Simulation summary

| formula | symmetry | system | theory | remark | result |
|---|---|---|---|---|---|
| Al₃V₂ | P4/m, #83 | - | GGA-PBEsol | - | bulk modulus 141 GPa |
| Ba2PuO5 | C2/c | - | r2SCAN+U | - | mean Bader basin volume (Ba) 24.9 Å³; mean Bader basin volume (Pu) 14.3 Å³; mean Bader basin volume (O) 15.9 Å³ |
| HgMg₅S₄Se₂ | P3m1, #156 | - | SevenNet-0 (machine-learned potential) | - | energy of formation -1.14 eV per atom |
| CrIn₂F₄ | I4/mmm, #139 | - | r2SCAN+U | - | nearest neighbours (Cr–F) 1.95 Å; nearest neighbours (In–F) 2.91 Å |
| Rh₂Ca₂GeSi | P4mm, #99 | - | r²SCAN | - | colour CIELAB (L*) 76; colour CIELAB (a*) -9; colour CIELAB (b*) 12; colour CIELAB (C*) 14 |
| dititanium trisulfate | P-1, #2 | - | r2SCAN+U | - | elastic constant (C11) 60.7 GPa; elastic constant (C12) 15.7 GPa; elastic constant (C13) 32.3 GPa; elastic constant (C22) 82.9 GPa; elastic constant (C23) 38.1 GPa; elastic constant (C33) 68.6 GPa |
| amorphous In0.6Y0.4O1.5 on GaN | - | - | r2SCAN with hybrid band edges | a learned potential made the glass; this method failed a lab check: barrier for electrons | electron barrier -0.957 eV |
| Nb2VRh | P4/mmm | - | optB88-vdW | - | calculated band gap 0.00 eV |
| GaNiAtO₆ | P-31c, #163 | - | r2SCAN+U | - | nearest neighbours (Ga–O) 1.98 Å; nearest neighbours (At–O) 2.00 Å; nearest neighbours (Ni–O) 2.12 Å |
| IrGaLi₄O₆ | C2, #5 | - | r²SCAN | - | electron density of states mass 3.9 m_e; effective density of conduction states at 300 K 1.9e+20 per cm³; distance to the next conduction band of its spin 0.29 eV; hole mass 2.8 m_e; hole density of states mass 8.4 m_e; effective density of valence states at 300 K 6.1e+20 per cm³ |
| Pt₃RhV₂(110) slab | Pmm2, #25 | 8.7 Å film | HSE | - | density of states within about 0.2 eV of the Fermi level 0.654 states/eV per atom |
| ordered Mg₀.₆Hg₀.₄Se | I-4m2, #119 | - | HSE06 + SOC | - | undoped carriers of each sign (900 K) 7.6e+15 per cm³ |
| ScInS3 | Cmc21 | V on Sc's site, in the growth that favours it most | r2SCAN+rVV10 with HSE06 band edges | - | formation energy with Fermi level at valence band top (charge +2) 0.36 eV; formation energy with Fermi level at valence band top (charge +1) 0.16 eV; formation energy with Fermi level at valence band top (charge 0) 0.45 eV; formation energy with Fermi level at valence band top (charge -1) 1.92 eV; formation energy with Fermi level at valence band top (charge -2) 4.92 eV |
| TiSi₂(001) (Cmcm)/PdS(110) stack | - | - | r2SCAN+rVV10 | this method failed a lab check: work of separation | work of separation 1.90 J/m² |
| In2BP3O12 | P63/m | - | r²SCAN | - | shear modulus 38 GPa; Young's modulus 96 GPa |
| ErPN₂ | P2₁/m, #11 | - | r2SCAN shifted to the HSE06 gap | - | refractive index at long wavelengths 2.56; electronic permittivity 6.58; refractive index at 589 nm 2.19; birefringence at long wavelengths 0.646; birefringence at 589 nm 0.613; onset of direct absorption at 1 per μm 1.04 eV |
| CdAu₂GeTe₄ | Amm2, #38 | - | HSE | - | density of states within about 0.4 eV of the Fermi level 0.270 states/eV per atom |
| CuAgZn6 | P-6m2 | - | r²SCAN | - | mean Bader charge (Cu) -0.18 e; mean Bader charge (Ag) -0.41 e; mean Bader charge (Zn) 0.10 e |
| LiCuGa2Se2S2 | C2 | - | SevenNet-0 (machine-learned potential) | - | transverse speed of sound in a polycrystal 2.231 km/s; elastic Debye temperature 268.0 K |
| SnBi₄S₇ | P-3m1, #164 | - | r2SCAN + SOC | The undoped crystal's own electrons and holes change the coefficient by 10 μV/K or more up to 10¹⁸ per cm³ at 300 K, up to 10²⁰ at 600 K and up to 10²⁰ at 900 K, and the second set's often at heavier doping and lower temperature too. Those values, of which some even have their sign reversed, hang on the gap, and on giving electrons and holes the same relaxation time. r2SCAN usually makes a gap too narrow. HSE06 gives these bands a gap of 0.50 eV | undoped conductivity over relaxation time (300 K) 0.026 ×10¹⁸ per Ω m s; undoped conductivity over relaxation time (600 K) 0.75 ×10¹⁸ per Ω m s; undoped conductivity over relaxation time (900 K) 2.3 ×10¹⁸ per Ω m s |
| Ga₂CuSr | Cmcm, #63 | - | r²SCAN | - | bulk modulus 56 GPa |
| ZrCuSiAs-type ZnLaAsO | P4/nmm, #129 | La antisite on the Zn site | HSE | - | transition level above valence band (+1/0) 1.31 eV; transition level below conduction band (+1/0) 0.00 eV |
| CaUO₈Se₂ | P-1, #2 | - | r²SCAN | - | elastic constant (C45) 4.0 GPa; elastic constant (C46) 7.0 GPa; elastic constant (C56) 3.6 GPa |
| PbFeAg₂S₄ | Fmm2, #42 | - | HSE | - | calculated band gap 0.00 eV |
| GaIrTiMg | F-43m, #216 | - | r²SCAN | - | shear modulus 63.3 GPa; Young's modulus 168 GPa; Poisson ratio 0.33; density 9.30 g/cm³; hydrostatic bulk modulus 162 GPa; universal anisotropy index 3.5 |
| AgBaAs | P6₃/mmc, #194 | As self-interstitial, in the growth that favours it most | r2SCAN+rVV10 with HSE06 band edges | further charges may be stable | formation energy with Fermi level in mid gap 1.29 eV |
| NiAl on GaSb(001) | - | - | r2SCAN with HSE06 band edges | this method failed a lab check: a barrier's change between two contacts on one III–V crystal; this method failed a lab check: a barrier's change between two nitrides or other such compounds on Si or Ge | electron barrier 0.39 eV; hole barrier 0.15 eV |
| TiO2 | - | Fe migration by the interstitial mechanism, rutile, charge +3, unpaired electrons: 3 | r²SCAN | The test that the top is a first-order saddle didn't settle; If the spin changes on the way, to 5 unpaired electrons, the barrier in r2SCAN could be as low as 0.20 eV; In HSE06 the form with 5 unpaired electrons is 0.30 eV lower, and its own barrier is 0.24 eV; this method missed its lab check | migration barrier (along [0 0 1]) 0.79 eV |
| Ru₂SrBa₃O₉ | C2/c, #15 | - | r²SCAN | - | mean phonon frequency (Ba) 84 cm-1; mean phonon frequency (Sr) 175 cm-1; mean phonon frequency (Ru) 254 cm-1; mean phonon frequency (O) 377 cm-1 |
| 1L-phosphorene/1L-GaS | - | - | r2SCAN+rVV10 with HSE06 band edges | this method failed a lab check: barrier for holes | hole barrier from the lower sheet into the upper -1.43 eV |
| Bi₂Sr₅O₂ | P4/mmm, #123 | substitutional Cl on the O site, 1 in 8 | GGA-PBEsol | - | substitution energy 1.91 eV |
| NpLa₃K₄S₈ | R-3m, #166 | - | r2SCAN+rVV10 | - | energy above hull 0.0 meV/atom; cohesive energy 5.01 eV/atom; density 3.92 g/cm³; formation energy with spin-orbit coupling -2.122 eV/atom |